DFT results

DFT-r2SCAN gives Ba2YAg5S6 (space group C2/m) (at 300 K) a lattice thermal conductivity of 0.64 W/mK, a lattice thermal conductivity κl in the absence of isotopic disorder of 0.64 W/mK, a κL at 100 nm grain size of 0.56 W/mK, a lattice thermal diffusivity αL of 0.38 mm²/s, a constant-volume volumetric heat capacity ρc_v of 1.69 MJ/(m³ K) and a heat-capacity-weighted anharmonic linewidth-to-frequency ratio in percent of 7.5.